Calculated properties

Task: estimate the r2SCAN result for orthorhombic Zn4Au2Pd (space group #65).
Answer: energy above the ground-state hull 46 meV per atom, atomization energy per atom 2.68 eV atom⁻¹, total density of states (TDOS) at EF 0.31 per eV per atom, bare linear specific-heat coefficient γb 5.11 mJ/(mol K²), calculated density 11.13 g/cm3 and energy of formation including the spin-orbit interaction -0.288 eV atom⁻¹